Computed values

Formula	Space group	Functional	Remark	Ratio of bulk modulus to shear modulus	Speed of longitudinal sound waves [km s⁻¹]	Transverse acoustic velocity [km s⁻¹]	Mean sound velocity v_m [km s⁻¹]	θ_D [K]	κ_ph,min [W/m·K]
Mg3Pt2Cu	Cmmm	r2SCAN	metallic, and in good metals electrons carry most of the heat	3.66	4.01	1.80	2.02	242	0.68
Ca5Bi3	P63/mcm	r2SCAN+rVV10	metallic, and in good metals electrons carry most of the heat	1.39	3.67	2.22	2.46	230	0.45
Sr4RhNbO8	Cmmm	r2SCAN	-	1.88	6.51	3.63	4.05	499	1.3
Ag3Zn3Al	P63/m	r2SCAN	metallic, and in good metals electrons carry most of the heat	2.95	4.28	2.07	2.32	277	0.75